Calculated properties

DFT-HSE06 run on BaBi6O4(PO4)4 [P-1, no. 2] finished: energy of formation = -2.0 eV per atom